| compound | space group | functional | remark | magnetic moment [μB/formula unit] |
|---|---|---|---|---|
| TlLuO<sub>2</sub> | R-3m | r2SCAN+rVV10 | - | 0.00 |
| Fe<sub>4</sub>Ni<sub>3</sub>Cu | I4/mmm | r2SCAN | - | 13.54 |
| Heusler ScPd<sub>2</sub>Al | - | r2SCAN | - | 0.00 |
| TlPuGeS<sub>3</sub> | P2<sub>1</sub>/m | r2SCAN+rVV10 | - | 0.00 |
| Ti2CoGa3 | P4/mmm | r2SCAN | another spin order may be lower | 0.71 |
| Al2Co5Ni | I4/mmm | r2SCAN | another spin order may be lower | 7.43 |
| LiGeVTe<sub>3</sub> | P2<sub>1</sub>/m | r2SCAN+rVV10 | - | 0.00 |
| Ti<sub>2</sub>NbBi | P4<sub>2</sub>/mmc | r2SCAN | - | 1.77 |